First-principles data

compound & symmetry & method & result \\
\hline
In6GaP2As5 & R3m & PBE+D4 & volume of the unit cell (hexagonal axes, Z = 3) 1137 Å³ \\
Hf2Mn3Fe & P6_3/mmc & r2SCAN & unit cell volume 184.0 Å³; number of formula units Z 2 \\
In5NP3As & Imm2 & r2SCAN & unit cell volume (20 atoms) 476.9 Å³; volume per atom 23.85 Å³ \\
Ru3Zn & Imm2 & LDA & unit cell volume (8 atoms) 105.6 Å³ \\
Cd6SSe5 & Cm & PET-OMAD-S+D3(BJ) (machine-learned potential) & cell volume (24 atoms) 640.5 Å³ \\
SrCuMg(PO4)2 & P-1 & r2SCAN & unit cell volume (Z = 2) 301.1 Å³; volume per atom 11.58 Å³ \\
Bi2Ni2Co6Sn11Te11 & P-1 & r2SCAN & unit cell volume (Z = 2) 1558 Å³ \\
NaYSF2 & P4mm & r2SCAN & unit cell volume 89.15 Å³; number of atoms in the cell 5 \\
Ca3La2YO3(BO3)3 & P1 & r2SCAN & volume of the unit cell (21 atoms) 273.2 Å³ \\
SnGeSi & P3m1 & rVV10 & cell volume (Z = 4) 326.9 Å³ \\
Hg2ZnTe3 & C2 & PBE & unit cell volume (12 atoms) 382.0 Å³ \\
Mo5W & P4/mmm & r2SCAN & volume of the conventional unit cell (Z = 1) 94.05 Å³ \\
LaPtSi & I4_1md & r2SCAN & unit-cell volume 266.6 Å³; number of formula units Z 4 \\
Gd6Zn23 & Fm-3m & PBEsol & unit cell volume (116 atoms) 1964 Å³; volume per atom 16.93 Å³ \\
CaLaNi2Pt6B2 & Cmmm & r2SCAN & conventional cell volume 377.3 Å³; number of formula units Z 2; volume per atom 15.72 Å³ \\
CaCuOTe & P4/nmm & PBEsol+D3(BJ) & cell volume V 168.1 Å³; number of formula units Z 2 \\
In7As3PSb3 & P1 & PBE & unit cell volume (Z = 1) 446.4 Å³ \\
GaGeP & P3m1 & MS-PBEl & cell volume (6 atoms) 128.9 Å³; volume per atom 21.48 Å³ \\
Nb2SiC & P6_3/mmc & r2SCAN & unit cell volume (Z = 2) 111.4 Å³ \\
ScSbSe2Te & R3m & PBE+D3(BJ) & conventional cell volume (hexagonal axes) 393.4 Å³; number of formula units Z 3; volume per atom 26.22 Å³ \\
Pd3Co2CuIn6 & R-3 & SevenNet-l3i5 (machine-learned potential) & unit cell volume (hexagonal axes) 711.6 Å³; number of formula units Z 3 \\
Al3GaPAs2Sb & Cm & MACE-MPA-0 (machine-learned potential) & cell volume V 384.6 Å³; number of atoms in the cell 16 \\
TaNbCSe2 & Cm & HSE06+D3(BJ) & unit cell volume 485.6 Å³; number of atoms in the cell 30; volume per atom 16.19 Å³ \\
In4LaY & F-43m & HSE03 & cell volume V (24 atoms) 633.2 Å³ \\